ScPt₂Cd [P4/mmm, No. 123] was studied in vdW-DF-cx, where its formation energy per atom equals -0.91 eV atom⁻¹.
Ca₂LaNbO₆ [R-3, No. 148] was studied in GGA-PBEsol, where its frequency of the lowest Γ-point optical mode (negative values denote imaginary frequencies) equals 110.0 cm^-1, its relative permittivity εr (electronic contribution, averaged over directions) equals 4.670, its long-wavelength index of refraction (isotropic average) equals 2.161 and its refractive index difference ne − no equals 0.014.
Within PBEsol+DMFT, La₂Cu₂O₅ [Pbam, No. 55] is found to have a maximum long-time d-shell magnetic moment in the paramagnetic phase of 0.778 μB and a highest instantaneous on-site magnetic moment of the d electrons of 0.920 μB.
Within HSE06 with spin–orbit coupling, electrons in BaAgAs [P63/mmc] is found to have a max. power factor/τ (T = 300 K) of 20 ×10¹⁰ W/(m K² s), a max. power factor/τ (T = 600 K) of 58 ×10¹⁰ W/(m K² s) and a max. power factor/τ (T = 900 K) of 97 ×10¹⁰ W/(m K² s).
TiMoRh₆ [P4/mmm, No. 123] was studied in r2SCAN meta-GGA (remark: metallic, and in good metals electrons carry most of the heat), where its B/G equals 1.68, its longitudinal sound velocity vL equals 6.61 km s⁻¹, its transverse elastic wave velocity vt equals 3.81 km s⁻¹, its average acoustic velocity equals 4.23 km s⁻¹, its characteristic Debye temperature Θ equals 523 K and its minimum lattice thermal conductivity κ_min equals 1.4 W m⁻¹ K⁻¹.
Ti₄PtCu [Cmmm, No. 65] was studied in r2SCAN meta-GGA, where its lattice parameter along the a axis equals 4.314 Å, its unit-cell parameter b equals 10.06 Å, its unit cell dimension c equals 4.309 Å, its mass per unit volume equals 7.995 g/cm³, its average nearest-neighbor distance equals 2.704 Å and its mean interatomic distance between platinum and its 12 nearest neighbouring atoms equals 2.819 Å.
In4GaB2P7 [Imm2] was studied in MACE-MPA-0 (machine-learned potential), where its average volume per atom equals 21.0 Å^3/atom.
Within r2SCAN meta-GGA, Cu3Au-type PtCu₃ (uniaxial [110] strain of +3%, laterally clamped) (remark: doubtful) is found to have a mean carrier speed at the Fermi energy of 5.786 10⁵ m/s.
Within r2SCAN meta-GGA, Lu₂Co₃Ga(10-12) [P6₃/mmc, No. 194] is found to have an E_vac − EF of 3.13 eV.
Within MACE-MPA-0 (machine-learned potential), K₂ZrTaO₆ [Fm-3m, No. 225] is found to have a compression modulus of 140 GPa.
Within r2SCAN meta-GGA, CaPtGa(11-20) [P-6m2, No. 187] (thickness t = 4.3 Å) is found to have an E_vac − EF of 3.22 eV.
CaAu₈Zn₄ [I4/mmm, No. 139] was studied in r2SCAN meta-GGA, where its volume-normalized absorption cross section of a small nanosphere in water (400–700 nm) equals 21 μm²/μm³ and its volume-normalized absorption cross section of a small nanosphere in water (700–1350 nm) equals 2.5 μm²/μm³.